First-principles data

[r2SCAN] (20-23) MnS surface (P63/mmc, #194): γ_surf = 0.69 J m⁻²
[r2SCAN] (11-20) CuLiSb2Te4 surface (R3m, #160): γ_surf = 0.25 J m⁻²
[r2SCAN] (0001) RuY3O6 surface (R-3, #148): γ_surf = 1.24 J m⁻²
[r2SCAN] (120) marcasite-type FeSe2 surface (Pnnm, #58), treated as non-magnetic (remark: may be polar): γ_surf = 1.26 J m⁻²
[rev-vdW-DF2] (10-10) Cu2V surface (P6/mmm, #191), thickness t = 10.7 Å (remark: doubtful: it includes the strain energy of another functional's geometry): γ_surf = 2.54 J m⁻²
[r2SCAN+rVV10] (301) SnHgRb2Te4 surface (I-42m, #121): γ_surf = 0.37 J m⁻²
[r2SCAN] tetragonal Fe3B (I-4), (112) surface: γ_surf = 2.57 J m⁻²
[r2SCAN] (210) TaBaO3 surface (Pm-3m, #221): γ_surf = 1.32 J m⁻²
[r2SCAN] CoHfN2 (P3m1), (0001) surface: γ_surf = 1.79 J m⁻²
[optB88-vdW] (100) SnAgBaNaSe4 surface (I-4, #82), thickness t = 3.7 Å (remark: doubtful: it includes the strain energy of another functional's geometry): γ_surf = 0.37 J m⁻²
[r2SCAN] (001) Zn2Sb3As surface (P41, #76): γ_surf = 0.35 J m⁻²
[r2SCAN] (10-10) WHf6Sb2 surface (P-62m, #189): γ_surf = 1.40 J m⁻²